{"compound": "AlInTe₃", "space_group": "Cc", "method": "a model fitted to full electron-phonon transport (PBEsol, on bands fitted to HSE06's, with spin-orbit coupling)", "best power factor with holes, as a mean over directions, by a model fitted to full matrix elements [μW/(cm K²)]": 6.1, "best power factor with electrons, as a mean over directions, by a model fitted to full matrix elements [μW/(cm K²)]": 5.9}